Simulation summary

crystal  functional  volume of the conventional unit cell [Å³]  number of formula units Z
hexagonal VB2  DFT (PBEsol)  23.07  1